Calculated properties

formula	space group	theory	remark	piezoelectric coefficient d14 [pC/N]	piezoelectric coefficient d25 [pC/N]	piezoelectric coefficient d36 [pC/N]
BeSiAsP	#24	r2SCAN meta-GGA	signs depend on the cell's orientation	-2.1	-2.2	-1.9